Calculated properties

Compound & Symmetry & Case & Functional & Mean tensile surface stress averaged over directions [N/m] \\
\hline
(110)-oriented Cu$_{3}$AsO$_{4}$ surface & P$\bar{4}$3m & outermost layer O, subsurface 2 Cu and, on the other side, outermost layer CuAsO$_{2}$, subsurface O & r²SCAN & 1.8 \\